Simulation summary

We ran PET-MAD-S 1.6 (machine-learned potential) on $\mathrm{Te_{I}}$ in Mo$_{3}$S$_{3}$I (R-3) (on 1 of 4 sublattice sites) and found that its substitutional energy is 0.57 eV.
When Sn substituting for Ga (site 2 of 4) in InGa4AlP6 (Pmm2) (1 in 8) is calculated with SCAN+rVV10 (remark: doubtful: it includes the strain energy of another functional's geometry), the substitutional energy is 2.02 eV.